Computed values

Compound & Symmetry & Functional & Single-crystal elastic constant C11 [GPa] & Single-crystal elastic constant C12 [GPa] & Single-crystal elastic constant C13 [GPa] & Single-crystal elastic constant C22 [GPa] & Single-crystal elastic constant C23 [GPa] & Single-crystal elastic constant C33 [GPa] \\
\hline
Cu5Zn3 & Cmmm & DFT-r2SCAN & 150 & 133 & 136 & 167 & 121 & 167 \\